- MnAlF5 (Immm, no. 71): WC min. optical phonon freq. at Γ (imag. as negative) 51.30 cm-1
- Hf3O3N2 (Cm, no. 8): r²SCAN vibrational contribution to the free energy at 50 K 68 meV atom⁻¹, vibrational contribution to the free energy at 100 K 66 meV atom⁻¹, vibrational contribution to the free energy at 200 K 57 meV atom⁻¹, vibrational contribution to the free energy at 298 K 40 meV atom⁻¹, vibrational contribution to the free energy at 600 K -47 meV atom⁻¹, vibrational contribution to the free energy at 1000 K -218 meV atom⁻¹
- Ga₂BP₃ (Cm), Zn substitutional on B, 1 out of 6: r²SCAN lattice constant a 6.357 Å, b-axis length 10.99 Å, unit-cell edge length c 6.393 Å, average bond length at the dopant site (4 nearest neighbors) 2.330 Å, relative change in mean atomic volume 2.460 %
- RbAg3Se2 (C2/m, no. 12): r²SCAN incompressibility 33 GPa
- Ca2Pt3O8 (R-3m, no. 166), temperature: 300: Boltzmann equation in the hybrid HSE06 orientationally averaged κ_ph at T = 300 K from the BTE with HSE06 force constants 29.76 W/(m K), min. principal κ_L (300 K, BTE, HSE06) 16.27 W/(m K), max-to-min anisotropy ratio of the phonon thermal conductivity at 300 K from HSE06 BTE calculations 2.24, average phonon broadening relative to mode frequency at 300 K from the BTE with the HSE06 hybrid functional 0.61 %, off-diagonal fraction κ_OD/κ_L at 300 K from phonon Boltzmann transport at the HSE06 level 0.72 %
- AuGe7V16O48 (P1, no. 1): HSE mass density 5.17 g cm⁻³, signed distance to the hull of all other phases (positive above) 82 meV atom⁻¹
- a-O0.6In0.4, Ag_In, ⟨…⟩ over sites: HSE (remark: this method missed its lab check; a learned potential made the glass) E_t − E_V, vertical transition -1 → 0 0.47 eV, E_C − E_t, vertical transition -1 → 0 1.65 eV, E_t − E_V, vertical transition -2 → -1 1.10 eV, E_C − E_t, vertical transition -2 → -1 1.02 eV
- LiAgGa2S4 (I-42m, no. 121): r²SCAN calculated E_gap 1.92 eV